Computed values

MoS3 (Imma); PBEsol; volume of the unit cell: 297.4 Å³; number of atoms in the cell: 16; volume per atom: 18.59 Å³
Cs₂ScAlTe₄ (#5); SOGGA11 (remark: doubtful: it relaxed to a cell whose proportions differ from the given one's by over 8%); volume of the unit cell: 921.3 Å³; number of formula units Z: 2
BaSrNiGa (#160); r2SCAN+rVV10; volume of the unit cell (hexagonal axes, 12 atoms): 401.2 Å³
Co₃Pt (#139); r2SCAN; volume of the unit cell: 97.20 Å³; number of atoms in the cell: 8
Lu2O2Se (P-3m1); PBEsol; volume of the unit cell: 79.38 Å³; number of atoms in the cell: 5
WTaMo4 (Cmmm); PET-MAD-S 1.6 (machine-learned potential); volume of the unit cell: 193.4 Å³; number of atoms in the cell: 12
InGaPAs (#160); SevenNet-l3i5+D3(BJ) (machine-learned potential); volume of the unit cell (hexagonal axes): 290.8 Å³; number of atoms in the cell: 12
Sc₂Ru₂Ga (#127); r2SCAN; volume of the unit cell: 172.0 Å³; number of formula units Z: 2
AlW₄ (#87); r2SCAN+SOC; volume of the unit cell: 156.5 Å³; number of atoms in the cell: 10
NbNiCu (#107); r2SCAN; volume of the unit cell: 80.07 Å³; number of formula units Z: 2
Fr₂RbScI₆ (#225); r2SCAN+rVV10; volume of the unit cell (40 atoms): 1947 Å³
SrPbZrTiO₆ (#99); MACE-MPA-0 (machine-learned potential); volume of the unit cell (10 atoms): 138.7 Å³; volume per atom: 13.87 Å³